First-principles data

PSi (space group Pnnm, orthorhombic)
functional: PET-MAD-S 1.6 (machine-learned potential)
cell volume: 165.6 Å³
number of atoms in the cell: 8
volume per atom: 20.70 Å³

O2Si (space group Fddd, orthorhombic)
functional: SevenNet-0 (machine-learned potential)
cell volume (Z = 16): 673.8 Å³
volume per atom: 14.04 Å³

1T-PtSe2
functional: PBE+D3(BJ)
cell volume (3 atoms): 59.35 Å³

AlHS2 (space group Cmc21, orthorhombic)
functional: r²SCAN+rVV10
cell volume (Z = 4): 276.8 Å³

S8SmTl4Y3 (space group R-3m, rhombohedral)
functional: r²SCAN+rVV10
cell volume (hexagonal axes): 1249 Å³
number of formula units Z: 3

BCo4Y (space group P6/mmm, hexagonal)
functional: DFT (r2SCAN)
cell volume: 147.7 Å³
number of atoms in the cell: 12

Cl3ISc (space group C2/m, monoclinic)
functional: r²SCAN+rVV10
cell volume: 672.0 Å³
number of formula units Z: 4

AsCu2K4Sb (space group Amm2, orthorhombic)
functional: hybrid DFT (HSE06)
cell volume (16 atoms): 494.1 Å³

B2 RuTi (space group Pm-3m, cubic)
functional: optB88-vdW
cell volume: 29.12 Å³
number of formula units Z: 1

Ge3Sn (space group P-3m1, trigonal)
functional: DFT (PBEsol)
cell volume (8 atoms): 205.4 Å³
volume per atom: 25.67 Å³

Ag2AuI3 (space group C2, monoclinic)
functional: DFT (r2SCAN)
cell volume: 414.6 Å³
number of atoms in the cell: 12

FeNiPd (space group I4mm, tetragonal)
functional: PET-OMat-S (machine-learned potential)
cell volume (Z = 2): 76.40 Å³